Calculated properties

| formula | space group | case | functional | remark | conduction-band effective mass [mₑ] | expt. |
|---|---|---|---|---|---|---|
| monoclinic HgCa₂O₂Br₂ | C2/m | - | r2SCAN | - | 0.53 | - |
| Ca3In2As4 | C2/m | - | r2SCAN | - | 0.32 | - |
| tetragonal SnIr₂Zr₂Li₂Ge | P4̄m2 | - | r2SCAN | - | 1.80 | - |
| tetragonal PdCa₂H₄ | I4/mmm | - | vdW-DF-cx | - | 0.23 | - |
| Rb2NaNF6 | Fm-3m | - | AK13 | - | 3.14 | - |
| orthorhombic Ag₂SrGeS₄ | I222 | - | MGGAC | - | 0.50 | - |
| monoclinic ClO₂SbF₆ | P2/c | - | r²SCAN+rVV10 | - | 3.70 | - |
| rhombohedral Sb₄SSe₃Te₂ | R3m | - | PBEsol+D3(BJ) | - | 0.20 | - |
| rhombohedral thallium lead iodide | R3̄ | - | HISS | doubtful | 0.60 | - |
| monoclinic Bi₄TeSe₃S₂ | Cm | - | r²SCAN+D3(BJ) | - | 0.16 | - |
| orthorhombic ordered Mg₀.₅Zn₀.₅Se | Aem2 | - | MS2 | - | 0.17 | - |
| In2Se3 | Imm2 | - | r²SCAN+rVV10 | - | 0.14 | In2Se3 (phase not stated): electron mass 0.24 m_e |
| orthorhombic C₂H₆ClN₅ | P2₁2₁2₁ | - | r²SCAN+rVV10 | - | 6.90 | - |
| tetragonal Pb₂BiNaO₆ | P4mm | - | mBJ | - | 0.35 | - |
| monoclinic In₃P₂As | Cc | - | MVS | - | 0.11 | - |
| Mg3Mn2Si4O14 | C2/c | - | r²SCAN+U | - | 10.00 | - |
| Pb2Mg2S3Se | Pmm2 | - | r²SCAN+SOC | - | 0.52 | - |
| tetragonal AlBe₂LiS₄ | I4̄2m | - | r2SCAN | - | 0.43 | - |
| tetragonal NH₄PdCl₃ | P4̄m2 | - | r2SCAN | - | 0.55 | - |
| monoclinic Bi₂CeK₃Se₆ | C2/m | - | r²SCAN+rVV10 | - | 1.20 | - |
| monoclinic Au₃CuRb₄O₈ | Cm | at p = 1 GPa | r2SCAN | - | 2.46 | - |
| trigonal Lu₃FrF₁₀ | P3m1 | - | r2SCAN | - | 0.51 | - |
| monoclinic ZnMg₃SeS₂Te | C2 | - | PBEsol | - | 0.20 | - |
| Na3As-type sodium phosphide | - | - | PBEsol | - | 0.08 | - |
| triclinic C₁₀H₁₇N₃PbS₂ | P1̄ | - | r²SCAN+rVV10 | - | 0.94 | - |
| cubic NiHoSb | F4̄3m | - | r2SCAN | - | 0.65 | - |
| rhombohedral RhCo₅O₈ | R3̄m | - | r²SCAN+U | - | 1.00 | - |
| monoclinic Cd₄ZnSe₂Te₃ | Cm | - | PBEsol | - | 0.05 | - |
| orthorhombic UCm₂N₄ | Pbam | - | r2SCAN | - | 3.70 | - |
| scheelite lutetium orthovanadate | - | - | r2SCAN | - | 2.28 | - |
| CaCuO2 | P21/c | - | r2SCAN | - | 3.10 | - |
| tetragonal MnK₂Cl₅Br | I4mm | - | SCAN+rVV10 | - | 0.85 | - |